DFT results

| Crystal | Space group | Method | Result |
|---|---|---|---|
| ordered Mg0.75Cd0.25O | I4/mmm | r2SCAN | unit-cell volume 166.7 Å³; number of atoms in the cell 16; volume per atom 10.42 Å³ |
| RbClO4 | P6222 | r2SCAN+rVV10 | unit cell volume 392.6 Å³; number of formula units Z 3 |
| Si2 Ti1 | P2_1/m | PBEsol | volume of the unit cell (6 atoms) 83.43 Å³ |
| Ni1 Ru1 Si2 | P2_1 | PBEsol | unit cell volume (Z = 2) 95.74 Å³ |